First-principles data

| Formula | Symmetry | Method | Result |
|---|---|---|---|
| rhombohedral MnC2O6 | R-3 | r2SCAN+rVV10 | unit cell volume (hexagonal axes, 27 atoms) 268.4 Å³ |
| orthorhombic CrMg2SeO8 | Amm2 | PBEsol | unit cell volume 291.3 Å³; number of formula units Z 2 |
| orthorhombic CrO2Cl2 | Pmmn | PBE | unit cell volume 337.7 Å³; number of atoms in the cell 10 |
| cubic SnNiAg2 | F-43m | PBEsol | unit cell volume (Z = 4) 256.9 Å³ |